Computed values

In2RuSbO8 in P2/c, no. 13 by LDA+U -> twist of the spin spiral, by the generalised Bloch theorem 339 ° per nm